First-principles data

Formula & Symmetry & System & Functional & Remark & Heat of mixing [meV atom⁻¹] & Mixing enthalpy interaction parameter [eV per shared site] & Mass per unit volume [g/cm^3] & Relative volume deviation from Vegard's law [%] \\
\hline
Ni0.375Zn0.625WO4 & P2/c & random alloy & r2SCAN+U & - & 0.6 & 0.014 & 7.91 & 0.0 \\
Sn(S$_{1-x}$O$_{x}$)$_{2}$ (x = 0.372) & P$\bar{3}$m1 & chemically disordered alloy & r2SCAN+rVV10 & The cell didn't keep the structure that is given, since its atoms lie 0.36 Å (rms) from their sites, so its values are those of a distorted form & 52.1 & 0.335 & 4.51 & 10.6 \\